{"compound": "Nb3Ni4", "space_group": "I4/mmm", "system": "-0.75% biaxial strain in the (110) plane", "method": "r²SCAN", "calculated band gap [eV]": 0.00}
{"compound": "half-Heusler BiNiY", "method": "DFT-LDA", "volume [Å³/atom]": 21.0}
{"compound": "Ga4In2As3Sb3", "space_group": "P31m", "system": "Pb dopant on an In site, substituted fraction x = 1/6", "method": "GGA-PBEsol", "remark": "doubtful", "net spin moment of the cell [μB]": 0.240, "largest spin moment on one atom [μB]": 0.022}
{"compound": "C20H20CuN10O8", "space_group": "P-1", "method": "r²SCAN+rVV10", "effective density of valence states at 300 K [per cm³]": 9.3e+20, "distance to the next valence band of its spin [eV]": 0.00, "distance to the valence top of the other spin [eV]": 0.00}